Calculated properties

- kyawthuite (BiSbO4) (C2/c), at 300 K: DFT-r2SCAN lattice thermal conductivity within one 100 nm grain (a) 3.8 W/(m K), lattice thermal conductivity within one 100 nm grain (b) 2.3 W/(m K), lattice thermal conductivity within one 100 nm grain (c) 4.0 W/(m K)
- Sc4Au2In5 (P2/m): DFT-r2SCAN (remark: metallic, and in good metals electrons carry most of the heat) bulk over shear modulus 1.89, longitudinal sound speed 4.09 km/s, transverse sound speed 2.28 km/s, mean sound speed 2.54 km/s, Debye temperature 270 K, minimum lattice thermal conductivity 0.61 W/(m K)